DFT results

We ran PBEsol on Rh₄Co in I4/m and found that its cell volume V is 129.6 Å³, its number of atoms in the cell is 10 and its volume per atom is 12.96 Å³.
When MgLa2SiO6 in R-3 is calculated with PBEsol, the unit-cell volume (hexagonal axes, Z = 3) is 328.3 Å³.
When ScZrNi in Fmmm is calculated with PBE, the unit cell volume (24 atoms) is 446.2 Å³.
We ran PBE on Sn₂SeS in P4/mmm and found that its volume of the conventional unit cell is 105.6 Å³, its number of formula units Z is 1 and its volume per atom is 26.40 Å³.
We ran SCAN on PdSn₄ in Ccce and found that its volume of the conventional unit cell is 478.1 Å³ and its number of formula units Z is 4.
When Al₂B₂N₃As in P6̄m2 is calculated with LDA, the unit-cell volume (Z = 1) is 104.5 Å³ and the volume per atom is 13.07 Å³.
When LaYAuZn in P4mm is calculated with MACE-MPA-0 (machine-learned potential), the cell volume V is 100.2 Å³ and the number of atoms in the cell is 4.
When ZrMo₂O₆ in P2₁/c is calculated with r2SCAN, the conventional cell volume is 208.4 Å³ and the number of formula units Z is 2.
When GeSi₇ in Pmm2 is calculated with GFN1-xTB (tight binding), the conventional cell volume is 178.2 Å³ and the number of formula units Z is 1.
We ran rev-vdW-DF2 on ordered W₀.₂₅Mo₀.₇₅S₂ in Pm and found that its unit cell volume is 217.9 Å³ and its number of atoms in the cell is 12.
When NbTeSe in P3m1 is calculated with r2SCAN, the unit-cell volume is 77.37 Å³ and the number of atoms in the cell is 3.
When Hf₂S in P6₃/mmc is calculated with HSE06, the unit cell volume (6 atoms) is 116.3 Å³.
When ZrNiGe2Si2 in C2 is calculated with PET-OMat-S (machine-learned potential), the unit cell volume is 191.1 Å³, the number of formula units Z is 2 and the volume per atom is 15.93 Å³.
When Ra₂BiTaO₆ in P4/mmm is calculated with HSE06, the cell volume V (Z = 1) is 163.6 Å³.
When Rb₂AgSbI₆ in P4/mmm is calculated with PBEsol, the conventional cell volume is 417.1 Å³ and the number of atoms in the cell is 10.
When ordered RuSn₀.₅Si₀.₅ in P6̄m2 is calculated with PBEsol, the unit-cell volume is 208.1 Å³ and the number of atoms in the cell is 12.
When InAlGaP₂As in C2 is calculated with GFN1-xTB (tight binding), the unit cell volume is 559.8 Å³ and the number of atoms in the cell is 24.
We ran PBEsol on Ba₂MnSeO₆ in P4/mmm (remark: not the ground state) and found that its cell volume is 125.0 Å³, its number of atoms in the cell is 10 and its volume per atom is 12.50 Å³.
We ran PBEsol on calcite CaCO₃ and found that its cell volume V (hexagonal axes, 30 atoms) is 365.9 Å³.
We ran PET-OMat-S (machine-learned potential) on InGaAl₄P₆ in P3m1 and found that its unit-cell volume (Z = 1) is 260.8 Å³.
When Ca8Te3SeCl8 in C2/m is calculated with r2SCAN, the unit cell volume is 1133 Å³ and the number of atoms in the cell is 40.
We ran r2SCAN+D3(BJ) on C₁₆H₁₆N₂Se₄ in P1̄ and found that its volume of the unit cell (38 atoms) is 423.3 Å³.
When ordered Cu₃Sn₀.₅Si₀.₅ in Pmm2 is calculated with PBEsol, the volume of the unit cell is 102.0 Å³ and the number of atoms in the cell is 8.
We ran r2SCAN+rVV10 on Ag₄(AsO₄)Cl in P2₁ and found that its unit-cell volume (Z = 2) is 308.2 Å³ and its volume per atom is 15.41 Å³.
When La2Te2S in R-3m is calculated with HSE06+D3(BJ), the unit cell volume (hexagonal axes, Z = 3) is 495.1 Å³ and the volume per atom is 33.01 Å³.
When MoPd₂Cu in P4/mmm is calculated with r2SCAN, the cell volume V (4 atoms) is 56.36 Å³ and the volume per atom is 14.09 Å³.
When TiTe₃ in P2₁/m is calculated with vdW-DF3-opt1, the unit cell volume (8 atoms) is 212.8 Å³.
We ran r2SCAN+rVV10 on Bi₂Ge₂Se₅ in P3̄m1 and found that its unit cell volume (Z = 1) is 233.0 Å³.
We ran PBE0 on BaCuSeF in P4/nmm and found that its cell volume is 165.0 Å³, its number of atoms in the cell is 8 and its volume per atom is 20.63 Å³.
We ran LAK on Co2SiO4 in Pnma and found that its cell volume V (Z = 4) is 301.0 Å³.
We ran PET-OMat-S+D3(BJ) (machine-learned potential) on Rb2SrSnIBr5 in Pmmm and found that its conventional cell volume is 420.8 Å³, its number of formula units Z is 1 and its volume per atom is 42.08 Å³.
We ran r2SCAN on Ni₃Cu₂Ga₂ in C2/m and found that its cell volume is 163.7 Å³, its number of atoms in the cell is 14 and its volume per atom is 11.69 Å³.